BaThO3 [Pnma]; PBE; volume of the unit cell (20 atoms): 369.6 Å³; volume per atom: 18.48 Å³
Nb3CoNi2Si3 [P3m1]; PET-OMat-S (machine-learned potential); volume of the unit cell: 137.8 Å³; number of atoms in the cell: 9